When Zr2Cr4Ga3N3 (space group C2/c, No. 15) is calculated with DFT (r2SCAN), the net moment is 0.00 μB per atom.
When ordered TlScTe1.5Se0.5 (space group R-3m, No. 166) is calculated with DFT (r2SCAN), the net moment is 0.00 μB per atom.
When MoFeGe (space group F-43m, No. 216) is calculated with r2SCAN+rVV10, the density is 8.64 g/cm³, the energy above competing phases is 81 meV/atom and the cohesive energy is 5.05 eV/atom.
When NiRh3Co4 (space group P4mm, No. 99) (-0.75% uniaxial deformation along [110]) is calculated with DFT (r2SCAN), the net moment is 1.29 μB per atom.
When Nb2O2(Se2O5)(SeO3)2 (space group Pc, No. 7) is calculated with DFT (r2SCAN), the strongest infrared line is 611 cm-1, the strongest infrared line's intensity is 4158 km/mol, the total infrared intensity is 26205 km/mol and the highest polar longitudinal frequency is 975 cm-1.
We ran DFT (r2SCAN) on SrTe3O8 (space group P42/m, No. 84) and found that its vibrational free energy (50 K) is 65 meV/atom, its vibrational free energy (100 K) is 63 meV/atom, its vibrational free energy (200 K) is 53 meV/atom, its vibrational free energy (298 K) is 35 meV/atom, its vibrational free energy (600 K) is -55 meV/atom and its vibrational free energy (1000 K) is -230 meV/atom.
When TiAs2O6Br2 (space group P-3, No. 147) is calculated with r2SCAN+D3(BJ) (remark: doubtful: the cells may differ in a second way, such as a distortion that only some of them made, so their differences needn't come from the stated change; without LO-TO splitting), the top optical phonon is 983 cm⁻¹.
We ran DFT (r2SCAN) on Y2O2(CN2) (space group P-3m1, No. 164) (600 K) and found that its lattice thermal conductivity (a) is 5.0 W/(m K), its lattice thermal conductivity (b) is 5.0 W/(m K) and its lattice thermal conductivity (c) is 3.4 W/(m K).
When Ag4(SO4)Te (space group P213) is calculated with r2SCAN+rVV10, the energy of formation is -0.77 eV per atom.
When Gd2Sc2Ge2O (space group I4/mmm, No. 139) is calculated with DFT (r2SCAN), the field gradient Vzz (O) is 2.75 ×10²¹ V/m², the field gradient's asymmetry (O) is 0.00, the quadrupole coupling size (O) is 1.70 MHz and the highest NQR line (O) is 0.510 MHz.
When Mg2V2O7 (space group C2/m, No. 12) is calculated with evGW0@r2SCAN (remark: doubtful: the cells may differ in a second way, such as a distortion that only some of them made, so their differences needn't come from the stated change), the calculated band gap is 5.04 eV.
When Sr2Au2Sb (space group C2/m, No. 12) is calculated with r2SCAN+rVV10, the interband ε2 (3 eV) is 9.7 and the interband ε2 (5 eV) is 5.0.
When Y2AlCrO6 (space group P21/c) is calculated with r2SCAN+U, the shear modulus is 114 GPa, the Young's modulus is 289 GPa, the Poisson ratio is 0.27, the density is 5.53 g/cm³, the hydrostatic bulk modulus is 209 GPa and the universal anisotropy index is 0.14.
We ran r2SCAN+U on CuNb2O6 (space group P21/c) and found that its density is 5.53 g/cm³ and its energy above competing phases is 30 meV/atom. In experiments on CuNb2O6 (phase not stated), the density is 5.6 g/cm³.
When LaInTe2 (space group R-3m) is calculated with r2SCAN+rVV10, the quadrupole coupling size (In) is 8.62 MHz, the highest NQR line (In) is 1.44 MHz, the field gradient Vzz (Te) is 4.01 ×10²¹ V/m² and the field gradient's asymmetry (Te) is 0.00.
When MgHf2O5 (space group Cmcm, No. 63) is calculated with DFT (r2SCAN), the elastic constant (C44) is 63.8 GPa, the elastic constant (C55) is 81.3 GPa and the elastic constant (C66) is 38.7 GPa.
We ran DFT (PBEsol) on Sr2Al2Si2PN5 (space group P1, No. 1) and found that its lowest optical phonon at the zone centre (negative if imaginary) is 95.15 cm⁻¹, its mean electronic relative permittivity is 5.911 and its long-wavelength refractive index (mean over directions) is 2.431.
We ran r2SCAN+rVV10 on amorphous In88Zn12 oxide (remark: a learned potential made the glass) and found that its density is 6.822 g/cm³, its Young's modulus is 108.160 GPa, its mean coordination of the cations is 5.496, its mean bond length is 2.148 Å and its formation energy is -1.747 eV/atom.
We ran DFT (r2SCAN) on Hf2Ni2InBi (space group I-42d, No. 122) and found that its field gradient Vzz (Hf) is 7.70 ×10²¹ V/m², its field gradient's asymmetry (Hf) is 0.99, its quadrupole coupling size (Hf) is 627 MHz, its highest NQR line (Hf) is 120 MHz, its field gradient Vzz (Ni) is -3.49 ×10²¹ V/m² and its field gradient's asymmetry (Ni) is 0.93.
We ran DFT (r2SCAN) on Ti4Mn3Al (space group P4/mmm) and found that its resistivity times mean free path along worst axis is 43.3 ×10⁻¹⁶ Ω m² and its spin polarisation of current is -9 %.
When CdBr2Cl3 (space group P-1) is calculated with r2SCAN+rVV10, the volume is 28.2 Å³ per atom.
We ran r2SCAN+rVV10 on CeAgBr6 (space group P-1) and found that its energy above hull is 56 meV/atom, its cohesive energy is 3.21 eV/atom and its density is 4.63 g/cm³.
We ran r2SCAN+rVV10 on melt-quenched amorphous Hf–La–O (31.9 at.% Hf, 1.7 at.% La and 66.4 at.% O) (remark: a learned potential made the glass) and found that its electronic dielectric constant is 4.32 and its static dielectric constant is 21.5.
When Y2Zr2N3 (space group P-1, No. 2) is calculated with DFT (r2SCAN), the density of states within about 0.4 eV of the Fermi level is 0.367 states/eV per atom.
We ran r2SCAN+rVV10 on Cs2TlGe2I7 (space group C2/m, No. 12) and found that its mean Bader basin volume (Cs) is 41.5 Å³, its mean Bader basin volume (Tl) is 37.6 Å³, its mean Bader basin volume (Ge) is 18.5 Å³ and its mean Bader basin volume (I) is 49.0 Å³.
We ran DFT (r2SCAN) on Ta8Al (space group I4/mmm, No. 139) (biaxially strained by +0.5% in the (001) plane) and found that its lowest optical phonon at the zone centre (negative if imaginary) is 63.71 cm⁻¹.
We ran DFT (r2SCAN) on RbCuO (space group I4/mmm, No. 139) (300 K) and found that its frequency below which heat is carried (50%) is 35 cm-1 and its frequency below which heat is carried (90%) is 77 cm-1.
We ran GAM on Zr4ZnN3 (space group P63/mmc) and found that its density of states within about 0.4 eV of the Fermi level is 0.423 states/eV per atom.
When Sc2AlCrS6 (space group R3, No. 146) is calculated with DFT (r2SCAN), the energy of formation is -1.59 eV per atom.
We ran PBE0 on LaFe4Sb12 (space group Im-3, No. 204) (remark: in its own antiferromagnetic order) and found that its net moment is 0.00 μB per atom.
We ran DFT (r2SCAN) on Ho2Te4O11 (space group C2/c) (at 600 K) and found that its lattice thermal conductivity is 1.5 W/(m K), its isotopically pure lattice thermal conductivity is 1.5 W/(m K), its lattice thermal conductivity in 100 nm grains is 1.3 W/(m K), its lattice thermal diffusivity is 0.57 mm²/s, its isochoric heat capacity is 2.69 MJ/(m³ K) and its heat capacity weighted anharmonic linewidth percent of frequency is 5.2.
We ran r2SCAN+SOC on Ni5RhPt4 (space group P4/mmm) and found that its magnetic anisotropy constant is 2.74 MJ/m³, its magnetic anisotropy energy is 0.37 meV per magnetic atom, its magnetic anisotropy field is 11 T, its magnetic hardness parameter is 2.88, its bound on the energy product is 82 kJ/m³ and its spin magnetisation is 0.64 T.